Computed values

We ran r²SCAN on K2NiP2 (space group Cmcm) (at 300 K) and found that its upper cut-off frequency enclosing 50% of the integrated spectral thermal conductivity κ(ω) is 50 cm^-1 and its upper cut-off frequency enclosing 90% of the integrated spectral thermal conductivity κ(ω) is 110 cm^-1. When Ti4TaAl5(110) surface (space group P4/mmm) (d_slab = 5.9 Å) is calculated with PBEsol, the work function Φ is 4.16 eV. When Sr2GaSi3(001) surface (space group Pmm2) (top layer half a layer of Sr, then Ga) is calculated with r²SCAN, the work function Φ is 2.53 eV. When an Al_Mg center in SrLaMgTaO6 (space group Pc) is calculated with r²SCAN with HSE06 band edges (remark: further charges may be stable), the transition level ε(+/0) measured from the VBM is 4.95 eV and the transition level ε(+/0) measured down from the CBM is 0.85 eV. When Ti20Se19 (space group P1) is calculated with r²SCAN, the volume is 17.9 Å³/atom. We ran MACE-MPA-0 (machine-learned potential) on LaTi2NiPd (space group I4mm) and found that its minimum optical phonon frequency ω_min at the Γ point (imaginary modes negative) is 83.38 cm^-1. We ran r²SCAN + SOC on holes in WO3 (space group Pbcm) and found that its Seebeck coefficient α for a doping density of 1e+18/cm³ at 900 K is 826 uV/K, its Seebeck coefficient α for a doping density of 1e+19/cm³ at 900 K is 628 uV/K, its Seebeck coefficient α for a doping density of 1e+20/cm³ at 900 K is 430 uV/K and its Seebeck coefficient α for a doping density of 1e+21/cm³ at 900 K is 234 uV/K. When Cd4ZnS5 (space group I-4m2) is calculated with PBE0, the calculated band gap is 2.94 eV. When a Ge_i center in Sr7GeN6 (space group Pbcn) (chemical potentials set by the host's decomposition products) is calculated with r²SCAN with HSE06 band edges, the defect formation energy at the valence band maximum (q = +1) is 1.76 eV, the defect formation energy at the valence band maximum (q = -1) is 5.21 eV and the defect formation energy at the valence band maximum (q = -2) is 7.29 eV. We ran r²SCAN on Ru3Rh (space group Pmmn) and found that its average Bader volume per Ru atom is 13.5 Å³ and its average Bader volume per Rh atom is 13.7 Å³. We ran r²SCAN on MgZrGa2(111) surface (space group P4/mmm) and found that its work function Φ is 4.21 eV. When free holes in Mg4SnGe (space group R-3m) is calculated with HSE06 + SOC, the maximum power factor divided by relaxation time at 300 K is 6.4 ×10¹⁰ W/(m K² s), the maximum power factor divided by relaxation time at 600 K is 22 ×10¹⁰ W/(m K² s) and the maximum power factor divided by relaxation time at 900 K is 45 ×10¹⁰ W/(m K² s). When TiBr2I2 (space group Cmmm) (+3.6% shear, axes [001] and [100]) is calculated with CAM-B3LYP, the calculated minimum direct band gap is 4.011 eV. We ran r²SCAN+rVV10 on Cs5AsSe4Cl2 (space group Amm2) and found that its effective mass of electrons is 1.50 m_e. When ScHf (space group R-3m) is calculated with r²SCAN, the modulus of the hafnium nuclear quadrupole coupling e²Qq/h is 811 MHz and the highest pure quadrupole resonance frequency of hafnium is 174 MHz. We ran r²SCAN+rVV10 on NaCa2LaSe4 (space group P2/m) and found that its energy above the ground-state hull is 21 meV atom⁻¹, its cohesive energy per atom is 4.73 eV per atom and its crystallographic density Dx is 4.33 g/cm^3. When YNi2PaO6 (space group P21/c) is calculated with r²SCAN+U, the largest spin magnetic moment in an atom-centered sphere is 1.65 Bohr magnetons and the ΔE (lowest non-altermagnetic order minus lowest altermagnetic order) is -8.3 meV per magnetic atom. We ran PBEsol on In3Al3P4As2 (space group P3m1) (+3% equibiaxial strain in (0001)) and found that its direction-averaged hole mass mh (harmonic mean) is 0.205 m_e, its E_strained − E_unstrained is 18.51 meV atom⁻¹ and its ⟨σ∥⟩ (tension positive) is 4.127 GPa. When V2NiPd (space group P4/mmm) is calculated with r²SCAN, the ρλ along the worst axis is 9.94 ×10⁻¹⁶ Ω m². We ran r²SCAN on Si(SeO3)2 (space group P21/c) and found that its closest Se–O contact distance is 1.71 angstrom and its closest Si–O contact distance is 1.78 angstrom. We ran r²SCAN on a random substitutional alloy of Be0.967V0.033Se (space group F-43m) and found that its mean absolute spin magnetic moment within V atomic spheres is 2.32 Bohr magnetons. When a v_O center in Y2Hf2O5Se2 (space group I4/mmm) (at (x, y, z) = (0, 0.5, 0.1), Wyckoff 8g) is calculated with r²SCAN with HSE06 band edges (remark: further charges may be stable), the unpaired electron number in the q = +2 state is 0.00, the unpaired electron number in the q = +1 state is 1 and the unpaired electron number in the q = 0 state is 0.00. When CsReCl6 (space group R-3) is calculated with r²SCAN+rVV10, the magnetization is 0.11 T and the P(EF) is 100 %. When grossite (calcium dialuminate) is calculated with r²SCAN, the ΔHf is -3.32 eV per atom. Experiment gives it a formation enthalpy of -4023.8 kJ/mol (298 K).